First-principles data

Compound & Symmetry & Case & measured & Theory & Remark & E$_{vac}$ − E$_{VBM}$ [eV] \\
\hline
SmSeO$_3$Cl & Pnma, no. 62 & (101) facet, terminated by O over Se, from the bulk band edges & - & DFT-HSE06 & 4f levels left out & 8.5 \\
glaserite-type V$_2$YK$_3$O$_8$ & - & (01-12) facet, terminated by O over KO, from the bulk band edges & - & DFT-r2SCAN & - & 6.8 \\
W$_3$Te$_2$Se$_4$ & P-6m2, no. 187 & (0001) facet, terminated by Se over W, Se and Te, from the bulk band edges & - & DFT-HSE06 & - & 4.9 \\
ZnP$_2$ & Pna2$_1$, no. 33 & (100) facet, 4.6 Å film & - & r2SCAN+D3(BJ) & - & 5.2 \\
AlCuSeS & I2$_1$2$_1$2$_1$, no. 24 & (110) facet, terminated by CuAlS$_2$ over CuAlSe$_2$, from the bulk band edges & - & DFT-r2SCAN & - & 5.5 \\
SiO2 & Fd-3m & (110) surface, ending in half a plane of O over SiO, from the bulk band edges & SiO2 (amorphous): surface ionisation energy = 9.4 eV & DFT-r2SCAN & - & 10.4 \\
ZnBaAsF & P4/nmm, no. 129 & (102) facet, terminated by ZnF over BaAs, from the bulk band edges & - & DFT-HSE06 & - & 3.7 \\
InSeO₄H & P-1, no. 2 & (001) slab, top layer 2 O, then Se, from the bulk band edges & - & DFT-HSE06 & - & 8.1 \\
Ag$_2$SeO$_4$ & Fddd, no. 70 & (010) facet, terminated by 2 O over Ag, from the bulk band edges & - & DFT-r2SCAN & - & 6.6 \\
YHBrI & P6$_3$mc, no. 186 & ultrathin sheet, 2 layers & - & HISS & doubtful & 6.9 \\
Ag2O3 & Fdd2 & (111) surface, ending in O over Ag, from the bulk band edges & - & DFT-r2SCAN & - & 6.7 \\
Fe$_3$Sr$_2$O$_3$Se$_2$ & Pbam, no. 55 & (010) facet, terminated by Se over Sr, from the bulk band edges & - & DFT-r2SCAN & - & 3.3 \\
Ga$_3$In$_3$STe$_5$ & - & neutral vacant Ga site (VGa) (next to 1 In and 3 Te) in a sheet, 60-atom cell & - & DFT-PBEsol & doubtful & 5.1 \\
Al$_2$SeS$_2$ & I4$_1$md, no. 109 & (100) facet, terminated by Al over a half-occupied layer of S and Al$_2$Se$_2$S$_2$, from the bulk band edges & - & r2SCAN+rVV10 & - & 6.2 \\
Be$_2$SiAs$_2$Te & I-4m2, no. 119 & (116) facet & - & r2SCAN+rVV10 & - & 5.4 \\
Ag3InAl2Se6 & I-4 & (105) surface, ending in Ag over Se and Ag, from the bulk band edges & - & DFT-HSE06 & - & 6.2 \\
Ca2BiF & P21/c & (001) surface & - & DFT-r2SCAN & - & 3.5 \\
In$_3$SeF$_7$ & P3m1, no. 156 & ultrathin sheet, 1 layer & - & r2SCAN+D3(BJ) & doubtful & 7.8 \\
Cr$_2$NiCuO$_8$ & C2/m, no. 12 & (110) facet, terminated by O over Cr and 3 O, from the bulk band edges & - & r2SCAN+U & - & 8.3 \\
Rb$_5$SiO$_5$H & C2/m, no. 12 & (11-2) facet & - & DFT-r2SCAN & - & 2.6 \\
Mo3S2Se3Te & Cm & sheet, 1 layer & - & rVV10 & doubtful & 5.2 \\
InCuTeS & Cc, no. 9 & (110) facet, terminated by Cu over S, from the bulk band edges & - & r2SCAN+rVV10 & - & 5.3 \\
GaCdAgTe$_3$ & Cm, no. 8 & (010) facet, terminated by GaCdAgTe3 over GaCdAgTe3, from the bulk band edges & - & r2SCAN+rVV10 & - & 4.9 \\
K$_2$GeAs$_2$ & Ibam, no. 72 & (010) facet, terminated by K over As, from the bulk band edges & - & DFT-HSE06 & - & 3.2 \\